First-principles data

GGA-PBEsol predicts that CaPdCuGe2 (space group I-4m2) (wavelength: 633, thickness: 10) has a minimum ħω_p over polarizations of 5.30 eV, an E_p,mid/E_p,max of the three principal plasma energies of 0.82, a reflectivity at 633 nm of 55 %, a −ε_1/ε_2 at 633 nm of 0.50, a L* of 70 and a CIELAB a* of 13.
r²SCAN gives Nb3Ta2 (space group Fmmm) (wavelength: 827, thickness: 10) a minimum ħω_p over polarizations of 7.43 eV, a reflectivity at 827 nm of 79 %, a −ε_1/ε_2 at 827 nm of 1.49, a L* of 75, a CIELAB a* of 3 and a colour coordinate b* of -3.
r²SCAN predicts that AgSrO2 (space group P4/mmm) has a minimum ħω_p over polarizations of 0.69 eV, a solar absorptance α_s (flat surface) of 52 %, a −ε_1/ε_2 at 633 nm of 0.39, a reflectivity at 633 nm of 51 %, a visible light transmission (VLT) at 10 nm film thickness of 89 % and a 633 nm reflectivity contrast between light polarizations of 58 points.
GGA-PBEsol predicts that Al3Mg2Ba (space group P6/mmm) (wavelength: 250, thickness: 10) has a minimum ħω_p over polarizations of 5.22 eV, an E_p,mid/E_p,max of the three principal plasma energies of 0.99, a reflectivity at 250 nm of 70 %, a −ε_1/ε_2 at 250 nm of 1.82, a L* of 86 and a CIELAB a* of 0.00.
GGA-PBEsol predicts that Zn2Ca (space group P6/mmm) (wavelength: 633, thickness: 10) has a minimum ħω_p over polarizations of 6.39 eV, a reflectivity at 633 nm of 70 %, a −ε_1/ε_2 at 633 nm of 1.88, a L* of 87, a CIELAB a* of 0.00 and a colour coordinate b* of 0.00.
GGA-PBEsol predicts that Cu5NiY6Si6 (space group P-62m) (wavelength: 633, thickness: 10) has a minimum ħω_p over polarizations of 2.09 eV, an E_p,mid/E_p,max of the three principal plasma energies of 1, a reflectivity at 633 nm of 55 %, a −ε_1/ε_2 at 633 nm of 0.57, a L* of 70 and a CIELAB a* of 11.
r²SCAN gives CuSeS (space group Pca21) a minimum ħω_p over polarizations of 3.94 eV, a solar absorptance α_s (flat surface) of 56 %, a −ε_1/ε_2 at 633 nm of 0.00 and a reflectivity at 633 nm of 11 %.
GGA-PBEsol predicts that Al3AuMg2 (space group P6_3/mmc) (wavelength: 300, thickness: 10) has a minimum ħω_p over polarizations of 3.81 eV, an E_p,mid/E_p,max of the three principal plasma energies of 1, a reflectivity at 300 nm of 77 %, a −ε_1/ε_2 at 300 nm of 1.99, a L* of 90 and a CIELAB a* of 1.
GGA-PBEsol predicts that Cd2Pd2Mg (space group I4/mmm) (wavelength: 633, thickness: 10) has a minimum ħω_p over polarizations of 6.88 eV, an E_p,mid/E_p,max of the three principal plasma energies of 0.95, a reflectivity at 633 nm of 67 %, a −ε_1/ε_2 at 633 nm of 1.18, a L* of 80 and a CIELAB a* of 5.
GGA-PBEsol predicts that LiAl2 (space group I4/mmm) (wavelength: 633, thickness: 10) has a minimum ħω_p over polarizations of 5.57 eV, an E_p,mid/E_p,max of the three principal plasma energies of 1, a reflectivity at 633 nm of 75 %, a −ε_1/ε_2 at 633 nm of 0.56, a L* of 91 and a CIELAB a* of -1.
r2SCAN+rVV10 gives YCCl (space group C2/m) (wavelength: 633, thickness: 10) a minimum ħω_p over polarizations of 0.19 eV, an energy width ΔE of the transparent range above the lowest plasmon resonance of 0.02 eV, a reflectivity at 633 nm of 38 %, a −ε_1/ε_2 at 633 nm of 0.00, a L* of 65 and a CIELAB a* of 0.00.
GGA-PBEsol gives AlMgCa (space group Imma) (wavelength: 300, thickness: 10) a minimum ħω_p over polarizations of 4.66 eV, a reflectivity at 300 nm of 60 %, a −ε_1/ε_2 at 300 nm of 0.97, a L* of 84, a CIELAB a* of 2 and a colour coordinate b* of 6.
GGA-PBEsol predicts that Cd3Pt4Ge5 (space group P-43m) (wavelength: 633, thickness: 10) has a minimum ħω_p over polarizations of 5.44 eV, an E_p,mid/E_p,max of the three principal plasma energies of 1, a width of the hyperbolic energy window of 0.00 eV and a 633 nm reflectivity contrast between light polarizations of 0 points.
r2SCAN+rVV10 gives 4Hb-tantalum disulphide (wavelength: 633, thickness: 10) a minimum ħω_p over polarizations of 0.96 eV, an E_p,mid/E_p,max of the three principal plasma energies of 1, a reflectivity at 633 nm of 29 %, a −ε_1/ε_2 at 633 nm of 0.00, a L* of 55 and a CIELAB a* of 4.
GGA-PBEsol predicts that C54-titanium disilicide (wavelength: 633, thickness: 10) has a minimum ħω_p over polarizations of 4.91 eV, an E_p,mid/E_p,max of the three principal plasma energies of 0.99, a reflectivity at 633 nm of 50 %, a −ε_1/ε_2 at 633 nm of 0.00, a L* of 76 and a CIELAB a* of 0.00.
r²SCAN gives Mo5Nb (space group Cmmm) (wavelength: 633, thickness: 10) a minimum ħω_p over polarizations of 6.91 eV, an E_p,mid/E_p,max of the three principal plasma energies of 1, a reflectivity at 633 nm of 62 %, a −ε_1/ε_2 at 633 nm of 0.08, a L* of 83 and a CIELAB a* of 0.00.
r²SCAN gives NiPdTe (space group Pnma) a minimum ħω_p over polarizations of 3.18 eV.
r²SCAN predicts that AlNb2B3 (space group P6/mmm) (wavelength: 633, thickness: 10) has a minimum ħω_p over polarizations of 5.37 eV, a reflectivity at 633 nm of 55 %, a −ε_1/ε_2 at 633 nm of 0.24, a L* of 76, a CIELAB a* of 1 and a colour coordinate b* of 8.
GGA-PBEsol predicts that PdTlPb (space group F-43m) (wavelength: 633, thickness: 10) has a minimum ħω_p over polarizations of 7.21 eV, a reflectivity at 633 nm of 81 %, a −ε_1/ε_2 at 633 nm of 1.64, a L* of 91, a CIELAB a* of -2 and a colour coordinate b* of 9.
r²SCAN predicts that MgCa (space group Pm-3m) (wavelength: 633, thickness: 10) has a minimum ħω_p over polarizations of 6.01 eV, a lowest plasmon energy ħω_pl of 10.19 eV and a width of the hyperbolic energy window of 0.00 eV.
GGA-PBEsol predicts that NbZr2CN2 (space group P3m1) (wavelength: 800, thickness: 10) has a minimum ħω_p over polarizations of 6.32 eV, an E_p,mid/E_p,max of the three principal plasma energies of 1, an energy width ΔE of the transparent range above the lowest plasmon resonance of 0.00 eV, a reflectivity at 800 nm of 87 %, a −ε_1/ε_2 at 800 nm of 2.66 and a L* of 86.
r²SCAN predicts that NaCu4S4 (space group P-3m1) has a minimum ħω_p over polarizations of 0.28 eV, a solar absorptance α_s (flat surface) of 67 % and an E_p,mid/E_p,max of the three principal plasma energies of 1.
GGA-PBEsol predicts that Ga25Na9N25 (space group P3m1) (wavelength: 1064, thickness: 10) has a minimum ħω_p over polarizations of 0.00 eV, an E_p,mid/E_p,max of the three principal plasma energies of 1, an energy width ΔE of the transparent range above the lowest plasmon resonance of 1.11 eV, a reflectivity at 1064 nm of 71 %, a −ε_1/ε_2 at 1064 nm of 1.12 and a L* of 34.
r²SCAN predicts that LiCs3O (space group P6_3/mcm) has a minimum ħω_p over polarizations of 2.13 eV, a solar absorptance α_s (flat surface) of 60 % and a visible light transmission (VLT) at 200 nm film thickness of 13 %.